We ran HSE06 (on a learned potential's structures, which DFT didn't relax again where its forces were small, with any size correction from that potential's own relaxations, and in HSE06's lattice) on Ge3SiO8 (P3221) (remark: here with no correction for the supercell's size) and found that its 3D migration barrier of interstitial H (HSE06) is 0.30 eV.